First-principles data

Compound & Space group & Theory & Remark & Energy above the hull (EAH) [meV per atom] & Density [g/cc] \\
\hline
monoclinic Na$_{3}$La$_{2}$HoSe$_{6}$ & C2/m & r2SCAN+rVV10 & 4f levels left out & 8 & 5.06 \\